When Ba3Pd2P3 [No. 63] is calculated with r²SCAN+rVV10, the E_hull is 65 meV atom⁻¹, the cohesive energy per atom is 4.36 eV/atom, the Fermi-level density of states is 0.27 per eV per atom, the Sommerfeld constant without mass enhancement is 5.12 mJ/(mol K²) and the density is 5.95 g/cm³.